Simulation summary

| compound | space group | system | theory | remark | result | observed |
|---|---|---|---|---|---|---|
| Ge(TeO3)2 | P2_1/c, No. 14 | 300 K | r²SCAN | - | third- to second-order force ratio F3/F2 in percent at classical thermal displacements 14; four-phonon scattering as a percentage of all scattering of heat-carrying phonons 6; percent of lattice heat conduction due to interband phonon tunneling 3 | - |
| La3Ni2O7 (La-327) | Cmcm, No. 63 | - | HSE | the magnetic order is undecided | magnetization M 0.0 Bohr magnetons per atom | - |
| SrNiRuSi2 | I-4m2 | - | r²SCAN | - | minimum Ni–Si interatomic distance 2.33 Å; minimum Ru–Si interatomic distance 2.33 Å; minimum Sr–Si interatomic distance 3.22 Å | - |
| VO(SeO3)·H2O | P-1 | - | r2SCAN+U+rVV10 | - | E_above_hull 8 meV atom⁻¹; crystallographic density Dx 3.66 g/cm³ | VOSeO3(H2O) (phase not stated): density = 3.506 g/cm³ (298 K) |
| Sb3AsTe6 | P21/m | - | r2SCAN+rVV10 | - | electron m* (∥ b) 0.11 m0; electron effective mass at 4° from the a axis 0.19 m0; effective electron mass at 4° to the ab-plane normal 0.46 m0 | - |
| Mg3CoO4 | Pm-3m | neutral O vacancy | r2SCAN+U+rVV10 | - | change in total cell magnetization due to one vacancy 0.00 Bohr magnetons | - |
| CuAgZnSiSTe3 | P1, No. 1 | +1.6% biaxial strain in (001), no Poisson relaxation | HSE | - | theoretical VBM–CBM gap 1.1 eV | - |
| Ni3PdGa8 | Pm-3m, No. 221 | - | r²SCAN | doubtful | near-Fermi-level density of states (DOS, window half-width ≈ 0.4 eV) 0.340 states/eV per atom | - |
| Sc8As3Te4Se | R-3m | - | r²SCAN | - | number of electrons in occupied 5s states per Te atom 1.7; normalized first moment of the occupied Te 5s projected density of states about EF -12.44 eV; number of electrons in occupied 5p states per Te atom 4.7; normalized first moment of the occupied Te 5p projected density of states about EF -4.04 eV; number of electrons in occupied 4p states per Se atom 4.7; normalized first moment of the occupied Se 4p projected density of states about EF -5.16 eV | - |
| Sr3Au2Al4 | C2/m, No. 12 | - | r²SCAN | - | average atomic basin volume of strontium from Bader analysis 20.1 Å3; average atomic basin volume of gold from Bader analysis 39.8 Å3; average atomic basin volume of aluminum from Bader analysis 24.2 Å3 | - |
| La2YZrO | P4/mmm | - | r2SCAN+rVV10 | - | magnetization M 0.0 Bohr magnetons per atom | - |
| VNi12CuZn2 | I4/mmm, No. 139 | - | r²SCAN | - | crystallographic density Dx 9.07 g/cm³; E_hull (compound itself excluded from the hull) 17 meV atom⁻¹; crystal binding energy relative to isolated atoms 4.33 eV per atom; DOS at EF 0.62 per eV per atom | - |
| Hf2TiSi2 | P4/mbm, No. 127 | - | r²SCAN | - | d ln M/d ln V 2.64; bulk modulus −V(∂P/∂V) 151 GPa | - |
| MgCd2HgSSe3 | Pm | - | r²SCAN | - | minimum optical phonon frequency ω_min at the Γ point (imaginary modes negative) 24.09 cm^-1 | - |
| MoCu3 | Pmm2 | - | r2SCAN+rVV10 | - | theoretical VBM–CBM gap 0.0 eV | - |
| Hf3CoCu2Al3 | P-62m, No. 189 | - | r²SCAN | - | bulk modulus 148 GPa | - |